hybrid DFT (HSE06) predicts that BaTiS4 [C2/c, no. 15] (+2% biaxial strain in the (100) plane, other dimensions held) has a calculated electronic band gap of 2.28 eV.
a dielectric-dependent hybrid + SOC predicts that the PbZrxGe1−xO3 (x = 0.5)/PbHfxTi1−xO3 (x = 0.25) interface, coherently strained to (001)-oriented SrTiO3 has a VBO (first layer relative to the second layer) of -0.209 eV, a calculated band gap Eg of the first layer of 3.168 eV and a calculated band gap Eg of the second layer of 2.447 eV.
DFT (r2SCAN) predicts that CeRhSi3 [I4mm, no. 107] has a color coordinate L* of 78, a CIELAB a* of 2, a yellowness (b*) of 4 and a CIE 1976 a,b chroma of 4.
r2SCAN+U shifted to the HSE06 gap gives Pb2NiPdO6 [R3, no. 146] an ordinary-ray index of refraction at a wavelength of 589 nm of 2.69 and an index of refraction along c at a wavelength of 589 nm of 2.83.
HSE06 + SOC predicts that conduction electrons in ZrSnF6 [P2/c, no. 13] has a peak thermoelectric power factor per relaxation time at 300 K of 11 ×10¹⁰ W/(m K² s), a peak thermoelectric power factor per relaxation time at 600 K of 25 ×10¹⁰ W/(m K² s) and a peak thermoelectric power factor per relaxation time at 900 K of 33 ×10¹⁰ W/(m K² s).
DFT (r2SCAN) gives KLi3PbO4 [P-1, no. 2] a heat of formation of -1.68 eV/atom.
r2SCAN+rVV10 gives AgIn2AsTe2 [I-4m2, no. 119] an elastic shear modulus of 16.7 GPa, a tensile modulus of 45.0 GPa, a negative ratio of transverse to axial strain of 0.35, a density of 5.85 g/cm3, a B of 49.3 GPa and an elastic anisotropy index Aᵁ of 0.68.
r2SCAN+rVV10 shifted to the HSE06 gap predicts that CsRbP3 [Fmmm] has a calculated absorption threshold measured from the band-gap energy of 0.42 eV, an optical absorption edge at 10 μm⁻¹ (direct transitions only) of 2.02 eV, an α_dir(589 nm) of 14 per μm and a limiting efficiency of a 0.5-micrometre-thick solar cell based on the direct absorption spectrum of 20.5 %.
DFT (r2SCAN) gives Ca2YBiO6 [R-3, no. 148] a me* (DOS) of 0.67 m0, a CB effective density of states at 300 K of 1.4e+19 cm^-3, a spacing of the two lowest CBs of 2.86 eV, an effective mass of a hole (m*h) of 2.5 m0, a valence band DOS mass of 6.2 m0 and a hole effective density of states (Nv) at 300 K of 3.9e+20 cm^-3.
r2SCAN+U shifted to the HSE06 gap predicts that Mn2P4O13 [C222_1, no. 20] has a long-wavelength index of refraction of 1.74, an electronic part of the relative permittivity (εel) of 3.02, a refractive index n (λ = 589 nm) of 1.77, a long-wavelength Δn of 0.158, a 589 nm birefringence of 0.191 and an Abbe value of 25.
DFT (LDA) gives NaO [P63/mmc] a static dielectric constant ε0 of 6.3.
DFT (r2SCAN) gives Rb2SrRu2O7 [I4/mmm] a calculated min. direct gap of 0.51 eV.